Calculations on TiMnCo₆ in P4/mmm with DFT (r2SCAN) (remark: doubtful) yield a unit cell volume (8 atoms) of 93.68 Å³.

Calculations on rutile CrO2 in P42/mnm with r²SCAN+D3 yield a unit cell volume of 56.10 Å³ and a number of atoms in the cell of 6.

Calculations on Zr3PtRhPdAlIn2 in Pm with DFT (PBEsol) yield a unit cell volume (9 atoms) of 164.4 Å³.

With PET-MAD-S 1.6+D3(BJ) (machine-learned potential), we obtain for ordered KCaCl₂.₅Br₀.₅ in Cmmm a unit cell volume (20 atoms) of 624.5 Å³.

With PET-OMat-S (machine-learned potential), we obtain for NiAs-type IrSn in P6₃/mmc a unit cell volume (Z = 2) of 79.64 Å³.

Calculations on RuAgZn2 in Fm-3m with DFT (PBEsol) yield a unit cell volume of 222.4 Å³ and a number of atoms in the cell of 16.

With MACE-MPA-0 (machine-learned potential), we obtain for CsRbPdH₄ in P-4n2 a unit cell volume (Z = 2) of 324.8 Å³.

Calculations on K2WCl6 in Fm-3m with DFT (PBEsol) yield a unit cell volume of 907.5 Å³ and a number of atoms in the cell of 36.

Calculations on wurtzite LiF in P6₃mc with DFT (PBE) yield a unit cell volume (4 atoms) of 41.30 Å³.

With DFT (r2SCAN), we obtain for PrMn₆Sn₆ in Immm a unit cell volume of 1565 Å³, a number of formula units Z of 6 and a volume per atom of 20.06 Å³.

With r²SCAN+D3(BJ), we obtain for HfTeS₄ in C2/m a unit cell volume (Z = 2) of 282.9 Å³.

With DFT (r2SCAN), we obtain for rock-salt SnS in Fm-3m a unit cell volume of 196.3 Å³, a number of atoms in the cell of 8 and a volume per atom of 24.54 Å³.

With DFT (PBEsol), we obtain for LiNbRhAl in F-43m a unit cell volume of 226.2 Å³ and a number of formula units Z of 4.

With DFT (r2SCAN), we obtain for CdY₂Cu₂ in P4/mbm a unit cell volume of 210.1 Å³ and a number of atoms in the cell of 10.

Calculations on IrZn₃ in Pmmn with DFT (r2SCAN) yield a unit cell volume (8 atoms) of 109.4 Å³ and a volume per atom of 13.67 Å³.

Calculations on Hg₄Sr₃ZnO₈ in R-3m with MACE-MPA-0+D3(BJ) (machine-learned potential) yield a unit cell volume (hexagonal axes) of 896.6 Å³, a number of atoms in the cell of 48 and a volume per atom of 18.68 Å³.

Calculations on I-phase Cu₂MoS₄ with r²SCAN+rVV10 yield a unit cell volume (Z = 2) of 290.5 Å³.

With PET-MAD-S 1.6 (machine-learned potential), we obtain for Ti₆RuCu₅ in Cmm2 a unit cell volume of 342.5 Å³, a number of formula units Z of 2 and a volume per atom of 14.27 Å³.

Calculations on In₂MoO₆ in I-42m with LAK yield a unit cell volume of 237.6 Å³, a number of formula units Z of 2 and a volume per atom of 13.20 Å³.

Calculations on CaWO₄ in P2/c with PET-OMat-S (machine-learned potential) yield a unit cell volume of 162.4 Å³ and a number of atoms in the cell of 12.

With DFT (r2SCAN), we obtain for Ti₃MoAl₂ in P-3m1 a unit cell volume (Z = 1) of 95.64 Å³.

Calculations on La4GeTeSe2 in I4/mmm with SevenNet-0 (machine-learned potential) yield a unit cell volume (Z = 2) of 488.6 Å³.

With DFT (r2SCAN), we obtain for Na3Cr4O8 in R3m a unit cell volume (hexagonal axes, Z = 3) of 485.5 Å³.

Calculations on CuFeGe₂O₆ in C2/c with r²SCAN+U yield a unit cell volume of 457.6 Å³ and a number of atoms in the cell of 40.

With TM, we obtain for CaAgCu2Ni2 in Imm2 a unit cell volume of 169.1 Å³ and a number of atoms in the cell of 12.

Calculations on Al₅GaPAs₂Sb₃ in Cm with MACE-MPA-0 (machine-learned potential) yield a unit cell volume (24 atoms) of 620.1 Å³ and a volume per atom of 25.84 Å³.

Calculations on Sc₄Ni₃In in C2/m with MACE-MPA-0 (machine-learned potential) yield a unit cell volume (16 atoms) of 281.4 Å³.

Calculations on CsRbS in P4₂/mmc with GAM yield a unit cell volume of 266.1 Å³ and a number of atoms in the cell of 6.

With SevenNet-l3i5 (machine-learned potential), we obtain for RuVCN in P3m1 a unit cell volume of 77.83 Å³ and a number of formula units Z of 2.

With r²SCAN+U, we obtain for HP-(VO)₂P₂O₇ a unit cell volume of 595.4 Å³, a number of formula units Z of 4 and a volume per atom of 11.45 Å³.

With r²SCAN+rVV10, we obtain for LiY₃SiSe₆S in P2₁ a unit cell volume of 537.4 Å³ and a number of atoms in the cell of 24.

Calculations on Sr₂As₂O₂TeSe₂ in C2/m with DFT (PBEsol) yield a unit cell volume of 416.6 Å³ and a number of atoms in the cell of 18.